Simulation summary

At the r²SCAN+rVV10 and r²SCAN level, Ag6TaNbS8 in P-4m2 shows a largest longitudinal e of 0.03 C/m², a largest longitudinal d of 2.8 pC/N, a largest shear d of 4.9 pC/N, a size of hydrostatic d of 0.0 pC/N, a largest longitudinal g of 62.3 mV m/N and a largest thickness coupling k2 of 0.1 %.